{"compound": "SbAs3Se6", "space_group": "P21/m, #11", "system": "Va_Se defect, 2e position (0.98, 0.25, 0.63), grown under conditions most conducive to this defect", "method": "r2SCAN+rVV10 with HSE06 band edges", "remark": "further charges may be stable", "charge-state +2 formation energy (EF at the VB maximum) [eV]": 0.21, "charge-state +1 formation energy (EF at the VB maximum) [eV]": 0.95, "charge-state 0 formation energy (EF at the VB maximum) [eV]": 1.28}
{"compound": "AcFeSbO6", "space_group": "P-31c, #163", "method": "r2SCAN+U shifted to the HSE06 gap", "calculated absorption onset relative to the band gap [eV]": 0.09, "photon energy at which the direct absorption coefficient reaches 10 μm⁻¹ [eV]": 1.99, "α_dir(589 nm) [per μm]": 14, "theoretical maximum power conversion efficiency of a 0.5 μm thick solar cell from direct absorption [%]": 25.8}
{"compound": "SrZr2F11", "space_group": "Ibam, #72", "method": "DFT (r2SCAN)", "mean Sr Bader volume [Å^3]": 16.3, "mean Zr Bader volume [Å^3]": 9.7, "mean F Bader volume [Å^3]": 15.7}
{"compound": "BaAg2PdF6", "space_group": "C2/m", "system": "Ba on Ag's site", "method": "r2SCAN with HSE06 band edges", "remark": "further charges may be stable", "zero-phonon line for hole capture in charge state 0 [eV]": 1.70, "classical activation barrier to radiationless hole capture at a centre of charge 0 [eV]": 0.03}
{"compound": "RbNbO3", "space_group": "P4mm", "method": "hybrid DFT (HSE06)", "calculated energy gap [eV]": 3.06}
{"compound": "LaAg2Al10", "space_group": "Fmmm", "method": "DFT (r2SCAN)", "bulk modulus B0 [GPa]": 86}
{"compound": "Pd3Si4", "space_group": "R-3m", "system": "+2.4% biaxial strain in the (0001) plane, other dimensions held", "method": "DFT (r2SCAN)", "near-Fermi-level density of states (DOS, window half-width ≈ 0.2 eV) [states/eV per atom]": 0.321, "strain-induced change in total energy [meV/atom]": 17.30, "average in-plane stress (σxx + σyy)/2 (tensile > 0) [GPa]": 6.935}
{"compound": "Na4SiO4", "space_group": "P-1, #2", "system": "electron carriers", "method": "r2SCAN + spin-orbit coupling", "Seebeck coefficient S at T = 300 K and doping concentration 1e+18 cm⁻³ [μV K⁻¹]": -398, "Seebeck coefficient S at T = 300 K and doping concentration 1e+19 cm⁻³ [μV K⁻¹]": -208, "Seebeck coefficient S at T = 300 K and doping concentration 1e+20 cm⁻³ [μV K⁻¹]": -66}
{"compound": "KLi2ReBr8", "space_group": "P-1", "method": "r2SCAN+rVV10", "absolute value of the spin moment μS at the Re site (SOC included) [μB]": 1.89}
{"compound": "Hf2TiIrAu2Al3", "space_group": "Amm2, #38", "method": "DFT (r2SCAN)", "reflectivity (450 nm) [%]": 50, "reflectivity (550 nm) [%]": 50, "reflectivity (633 nm) [%]": 53, "reflectivity (650 nm) [%]": 54}
{"compound": "TiCu2Zn3", "space_group": "P4/mmm", "method": "DFT (r2SCAN)", "ε2^inter(3 eV)": 14, "ε2^inter(5 eV)": 7.4}
{"compound": "HfZr4N6", "space_group": "Cmcm", "method": "DFT (r2SCAN)", "Fermi-level density of states [per eV per atom]": 0.24}
{"compound": "hexagonal CdS(11-20) deposited on SnSb2Te4(0001)", "method": "r2SCAN+rVV10", "work of separation [J/m^2]": 0.23, "shortest interatomic distance across the interface [angstrom]": 3.46, "interface dipole (ID) [eV]": 0.27}
{"compound": "BaPd2Sb2(001)", "space_group": "I4/mmm, #139", "system": "outermost layer Sb, subsurface 2 Pd and, on the other side, outermost layer Ba, subsurface Sb", "method": "r2SCAN+rVV10", "average surface energy [J/m^2]": 0.94, "directionally averaged mean tensile surface stress f [N/m]": 0.7}
{"compound": "Ba3BiFe2O8", "space_group": "P-3m1, #164", "method": "r2SCAN+U", "absolute value of the spin moment μS at the Fe site (SOC included) [μB]": 3.54}
{"compound": "Ba3SrNi2", "space_group": "C2/m", "method": "r2SCAN+rVV10", "logarithmic derivative of the magnetic moment with respect to volume": -0.32, "bulk modulus (K) [GPa]": 11.9}
{"compound": "C4H11NO2S", "space_group": "Pmn21", "system": "+3.38% shear strain between [100] and [001]", "method": "HSE06+D3", "me* [m0]": 1.02}
{"compound": "Y4SnSeS2", "space_group": "P2/m, #10", "method": "DFT (r2SCAN)", "electron occupation of the 4d subshell per yttrium atom": 2.1, "electron occupation of the 5s subshell per tin atom": 1.3, "mean energy of the filled tin 5s states measured from the Fermi level [eV]": -7.58, "electron occupation of the 5p subshell per tin atom": 3.2, "mean energy of the filled tin 5p states measured from the Fermi level [eV]": -1.86, "electron occupation of the 4p subshell per selenium atom": 4.6}
{"compound": "Ni5ZnAl2", "space_group": "I4/mmm, #139", "method": "DFT (r2SCAN)", "principal EFG component Vzz at the Zn site [×10²¹ V/m²]": 1.09, "asymmetry parameter of the electric field gradient at Zn": 0.00, "magnitude of CQ(Zn) [MHz]": 3.20, "highest zero-field quadrupole resonance frequency of the Zn nuclei [MHz]": 0.961, "principal EFG component Vzz at the Al site [×10²¹ V/m²]": -0.07, "asymmetry parameter of the electric field gradient at Al": 0.00}
{"compound": "ordered Ba0.5Sr0.5Zn2", "space_group": "Imm2, #44", "method": "DFT (r2SCAN)", "D_calc [g/cc]": 5.460, "mean distance to the closest neighbouring atom [angstrom]": 2.893, "cell parameter a [angstrom]": 4.906, "unit-cell edge length b [angstrom]": 7.910, "unit cell dimension c [angstrom]": 7.625, "average distance from the Zn site to its 4 nearest neighbors [angstrom]": 2.773}
{"compound": "Zr2Mn3", "space_group": "Fdd2, #43", "method": "DFT (r2SCAN)", "Fermi-level DOS projected onto Zr 4d orbitals (per eV per Zr atom)": 0.86, "Fermi-level DOS projected onto Mn 3d orbitals (per eV per Mn atom)": 0.47}
{"compound": "LiPuSbS4", "space_group": "Imma, #74", "method": "hybrid DFT (HSE06)", "calculated direct band gap [eV]": 0.87}
{"compound": "CuBS2(110) deposited on K3As(10-11)", "method": "r2SCAN+rVV10", "work of separation [J/m^2]": 0.673, "shortest interatomic distance across the interface [angstrom]": 2.31, "interface dipole (ID) [eV]": 2.19}
{"compound": "TiO(IO3)2", "space_group": "Cmc21, #36", "method": "r2SCAN+rVV10 shifted to the HSE06 gap", "static refractive index n(0)": 2.13, "high-frequency dielectric constant": 4.54, "refractive index at 589 nm": 2.21, "birefringence Δn at long wavelengths": 0.200, "birefringence Δn at 589 nm": 0.230, "Abbe's number": 20}
{"compound": "Ca3MgO4", "space_group": "Cmmm, #65", "method": "DFT (r2SCAN)", "lowest ω_opt(Γ) (< 0 if imaginary) [cm⁻¹]": 135.1, "average high-frequency dielectric constant": 3.478, "long-wavelength refractive index n∞ averaged over polarisation directions": 1.865}
{"compound": "MgMn4Ta4Nb4O24", "space_group": "P2, #3", "method": "r2SCAN+U", "me* [m0]": 17.00}
{"compound": "AgCuS", "space_group": "Cmcm, #63", "method": "r2SCAN shifted to the HSE06 gap", "calculated absorption onset relative to the band gap [eV]": 0.29, "photon energy at which the direct absorption coefficient reaches 10 μm⁻¹ [eV]": 2.31, "α_dir(589 nm) [per μm]": 7.4, "theoretical maximum power conversion efficiency of a 0.5 μm thick solar cell from direct absorption [%]": 25.3}
{"compound": "La5Mo4O16", "space_group": "P1, #1", "method": "hybrid DFT (HSE06)", "largest absolute integrated magnetization in any Mo atomic sphere [μB]": 1.59}
{"compound": "SnH3SBr3", "space_group": "Pmc21, #26", "method": "r2SCAN+rVV10", "effective electron mass in the a direction [m0]": 0.077, "electron m* (∥ b) [m0]": 1.4, "electron effective mass along [001] [m0]": 1.4}
{"compound": "ZnAl2Te4", "space_group": "I-4", "system": "at 300 K", "method": "r2SCAN+rVV10", "intragrain lattice thermal conductivity along a for a grain size of 100 nm [W m⁻¹ K⁻¹]": 3.3, "lattice thermal conductivity along the b axis within a single 100 nm grain [W m⁻¹ K⁻¹]": 3.3, "κL along c in a single 100 nm grain [W m⁻¹ K⁻¹]": 3.4}
{"compound": "Ba3Mg2Zn4", "space_group": "C2/m", "method": "DFT (r2SCAN)", "nearest-neighbour bond length d(Mg–Zn) [angstrom]": 2.70, "nearest-neighbour bond length d(Ba–Zn) [angstrom]": 3.40}
{"compound": "AgZnAlSe3", "space_group": "Cm, #8", "system": "Cm ordering, 57% unlike pairs", "method": "PET-OMAD-S (machine-learned potential)", "vt (polycrystal) [km/s]": 1.991, "Debye characteristic temperature from elastic data [K]": 232.2}